Simulation summary

According to DFT (r2SCAN), trigonal Be2Zn4S5Se [P3m1] has a unit cell volume of 220.5 Å³ and a number of formula units Z of 1. According to DFT (r2SCAN), orthorhombic K4CoO2I [Immm] has a unit-cell volume (16 atoms) of 506.6 Å³ and a volume per atom of 31.66 Å³. According to r2SCAN+rVV10, triclinic FeRhSb5Se [P1] has a unit cell volume of 371.5 Å³, a number of atoms in the cell of 16 and a volume per atom of 23.22 Å³. At the DFT (PBEsol) level, MgCu2TiS4 [I-4] shows a conventional cell volume of 306.4 Å³ and a number of atoms in the cell of 16. At the DFT (r2SCAN) level, monoclinic Ag8Al2P [C2/m] shows a cell volume (Z = 2) of 389.0 Å³ and a volume per atom of 17.68 Å³. According to DFT (PBEsol), SrAuCuSi2 [F222] has a unit cell volume of 362.4 Å³ and a number of atoms in the cell of 20. According to DFT (r2SCAN), tetragonal CaMg3SiN4 [I41/a] has a volume of the conventional unit cell (144 atoms) of 1735 Å³. At the DFT (r2SCAN) level, orthorhombic PbMg2GeN4 [Pmn21] shows a unit cell volume (Z = 2) of 212.6 Å³. According to AM05, rutile-type tungsten dioxide has a volume of the unit cell of 65.68 Å³ and a number of atoms in the cell of 6. According to DFT (LDA), KTe [Pbam] has a conventional cell volume of 256.3 Å³ and a number of atoms in the cell of 8. At the r2SCAN+rVV10 level, orthorhombic silicon phosphide [Cmc21] shows a cell volume V (48 atoms) of 994.6 Å³ and a volume per atom of 20.72 Å³. According to Stillinger-Weber (force field), rhombohedral Hg3Cd2S5 [R3m] has a cell volume V (hexagonal axes) of 750.4 Å³ and a number of formula units Z of 3. At the DFT (r2SCAN) level, tetragonal Mg3Cu4Al [I4/mmm] shows a volume of the conventional unit cell of 231.9 Å³ and a number of formula units Z of 2. According to optB88-vdW, rhombohedral GaInO3 [R3] has a volume of the conventional unit cell (hexagonal axes) of 360.9 Å³ and a number of atoms in the cell of 30. According to DFT (PBEsol), tetragonal V5Cr4 [I4/mmm] has a volume of the unit cell (Z = 2) of 216.7 Å³. At the DFT (r2SCAN) level, monoclinic Lu3HfV4O12 [Pm] shows a unit cell volume of 216.6 Å³ and a number of atoms in the cell of 20. According to PET-OMat-S (machine-learned potential), kesterite copper zinc germanium selenide has a unit-cell volume of 360.7 Å³ and a number of formula units Z of 2. At the DFT (LDA) level, hcp indium [P63/mmc] shows a conventional cell volume of 49.24 Å³ and a number of atoms in the cell of 2. According to r2SCAN+rVV10, trigonal AlBP2 [P-3m1] has a conventional cell volume (8 atoms) of 110.4 Å³. At the DFT (PBE) level, tetragonal Pb2TiSnO6 [I4/m] shows a unit cell volume of 262.5 Å³ and a number of formula units Z of 2. According to hybrid DFT (HSE06), orthorhombic InPO4 (indium phosphate) [Cmmm] has a unit cell volume of 118.6 Å³ and a number of atoms in the cell of 12. According to r2SCAN+rVV10, orthorhombic In2GeS5 [Fddd] has a conventional cell volume (Z = 16) of 2900 Å³. At the DFT (r2SCAN) level, hexagonal Ti3InC2 [P63/mmc] shows a unit cell volume (12 atoms) of 160.6 Å³. At the DFT (r2SCAN) level, hexagonal SrLa2Zn3Ag3 [P-62m] shows a cell volume (Z = 1) of 221.3 Å³ and a volume per atom of 24.59 Å³. According to r2SCAN+U, monoclinic SrFe2O5 [C2/m] has a volume of the conventional unit cell (32 atoms) of 391.4 Å³. At the HSEsol level, AgSi2P3 [Cmc21] shows a conventional cell volume of 456.2 Å³ and a number of atoms in the cell of 24. At the DFT (r2SCAN) level, rhombohedral Pd3TeO6 [R3] shows a unit-cell volume (hexagonal axes) of 379.5 Å³ and a number of atoms in the cell of 30. According to DFT (r2SCAN), Cu2SiS3 [Cmc21] has a unit-cell volume of 418.7 Å³ and a number of formula units Z of 4. At the DFT (PBEsol) level, tetragonal CdPb4Se5 [I4/mmm] shows a cell volume of 546.5 Å³, a number of atoms in the cell of 20 and a volume per atom of 27.33 Å³. At the PET-MAD-S 1.6 (machine-learned potential) level, orthorhombic Hf2TaNbGe2 [Immm] shows a volume of the conventional unit cell of 218.5 Å³, a number of atoms in the cell of 12 and a volume per atom of 18.21 Å³. At the DFT (PBE) level, Ca3Co6NiB2 [R-3m] shows a unit cell volume (hexagonal axes) of 483.5 Å³ and a number of formula units Z of 3. According to DFT (PBEsol), ScTa3Ru4 [P4/mmm] has a cell volume V (8 atoms) of 123.8 Å³ and a volume per atom of 15.48 Å³.